First-principles data

Ba2LaPaO6 (space group P21/c, no. 14) was studied in r²SCAN, where its shortest Pa–O distance equals 2.18 Å, its shortest La–O distance equals 2.41 Å and its shortest Ba–O distance equals 2.67 Å.
Within HSE, ZnMo2O7 (space group P21, no. 4) is found to have an electronic part of the relative permittivity (εel) of 3.37, a refr. index of 1.84, an optical anisotropy Δn of 0.074, a reflectance R (hν < Eg) of 0.087 and an electronic polarisability of 15.8 Å³ per formula unit.